Simulation summary

Q: What does PBEsol give for ZnO (space group Pm-3n)?
A: The cell volume V is 173.5 Å³ and the number of formula units Z is 6.

Q: What does r2SCANh give for PtSiS (space group Pc)?
A: The cell volume V (Z = 8) is 394.6 Å³.

Task: estimate the PBEsol result for the Nb-Ru compound Nb₃Ru (space group #71).
Answer: cell volume V (Z = 2) 131.1 Å³

Q: What does LDA give for HfNbCr₂Al₂C₂ (space group #156)?
A: The cell volume V is 101.8 Å³, the number of atoms in the cell is 8 and the volume per atom is 12.72 Å³.

Task: estimate the r²SCAN result for LaNiO3 (space group R-3c).
Answer: cell volume V (hexagonal axes, 30 atoms) 333.8 Å³

Task: estimate the r²SCAN result for silver cadmium aluminum oxide (AgCd₂AlO₄) (space group #121).
Answer: cell volume V 229.1 Å³, number of atoms in the cell 16 and volume per atom 14.32 Å³

Task: estimate the CHGNet 0.3.0 (machine-learned potential) result for nickel orthogermanate (Ni₂GeO₄) (space group #227).
Answer: cell volume V (56 atoms) 578.8 Å³ and volume per atom 10.34 Å³

Task: estimate the r2SCAN+SOC result for BaZn (space group Cmcm).
Answer: cell volume V 278.6 Å³ and number of formula units Z 4

Task: estimate the r2SCAN+rVV10 result for the Ce-In compound Ce₂In (space group #194).
Answer: cell volume V 176.3 Å³ and number of formula units Z 2

Q: What does r2SCAN+rVV10 give for La6SiSb2Te3 (space group C2/m)?
A: The cell volume V is 808.6 Å³ and the number of atoms in the cell is 24.

Task: estimate the r²SCAN result for yttrium nickel boride (YNiB₂) (space group #38).
Answer: cell volume V 109.0 Å³ and number of formula units Z 2

Q: What does r²SCAN give for Te₃Se₃ (space group #148)?
A: The cell volume V (hexagonal axes) is 1207 Å³, the number of atoms in the cell is 36 and the volume per atom is 33.52 Å³.